DFT results

* MoSnSSe3 in P3m1, #156: rVV10 volume of the unit cell (6 atoms) 138.6 Å³
* NiAsO4 in I41md, #109: DFT (r2SCAN) volume of the unit cell 222.0 Å³, number of atoms in the cell 24
* Gd2CuO4 in I4/mmm, #139: HSEsol volume of the unit cell 174.0 Å³, number of atoms in the cell 14
* Ti3Rh2Cd3 in P-62m, #189: DFT (r2SCAN) volume of the unit cell (Z = 1) 137.6 Å³, volume per atom 17.20 Å³
* Cu4InGa3O8 in P-3m1, #164: DFT (PBEsol) volume of the unit cell 185.7 Å³, number of formula units Z 1
* Cs2O in P42/nmc, #137: DFT (PBE) volume of the unit cell (Z = 2) 203.6 Å³, volume per atom 33.93 Å³
* Ga4AlN4As in Imm2: DFT (r2SCAN) volume of the unit cell 259.8 Å³, number of formula units Z 2, volume per atom 12.99 Å³
* TaNb2C2 in Immm, #71: PET-MAD-S 1.6 (machine-learned potential) volume of the unit cell (Z = 2) 131.1 Å³
* Cr3Co in Pm-3n, #223: DFT (PBEsol) volume of the unit cell (Z = 2) 87.67 Å³
* Ti4Ta9V5Ge6C12 in P3m1, #156: DFT (r2SCAN) volume of the unit cell (Z = 1) 444.2 Å³, volume per atom 12.34 Å³
* LuN in Fm-3m: DFT (PBEsol) volume of the unit cell (8 atoms) 104.5 Å³, volume per atom 13.06 Å³
* Li2AgAs in P63/mmc, #194: DFT (PBEsol) volume of the unit cell (8 atoms) 132.8 Å³
* K2HfF6 in C2/c: DFT-LDA volume of the unit cell (Z = 4) 474.1 Å³
* MgBe2S3 in Cc: optB86b-vdW volume of the unit cell (Z = 4) 404.4 Å³, volume per atom 16.85 Å³
* Li2CdSnS4 in Pmn21: DFT (PBE) volume of the unit cell (16 atoms) 373.8 Å³
* Fe3CoPtNi in P4mm, #99: SevenNet-l3i5 (machine-learned potential) volume of the unit cell (6 atoms) 71.14 Å³
* rhombohedral Ge4Sb2Te7: r2SCAN+D4 volume of the unit cell (hexagonal axes) 1126 Å³, number of formula units Z 3
* MoOBr4 in I4, #79: optPBE-vdW volume of the unit cell (12 atoms) 330.6 Å³
* BaSr2Ti3O9 in P-3m1, #164: DFT (r2SCAN) volume of the unit cell (Z = 1) 183.1 Å³, volume per atom 12.20 Å³
* BiGaWO6 in P312, #149: DFT (PBEsol) volume of the unit cell (9 atoms) 114.2 Å³, volume per atom 12.69 Å³
* Cd2HgS3 in Cmc21, #36: Stillinger-Weber (force field) volume of the unit cell 598.4 Å³, number of formula units Z 4
* LaZnPb in P63/mmc, #194: DFT (r2SCAN) volume of the unit cell (12 atoms) 327.6 Å³
* Tb2TiN2S2 in Cmce, #64: DFT (r2SCAN) volume of the unit cell 450.5 Å³, number of atoms in the cell 28, volume per atom 16.09 Å³
* SrZrZn4Si4 in P4mm, #99: DFT (PBE) volume of the unit cell 179.8 Å³, number of atoms in the cell 10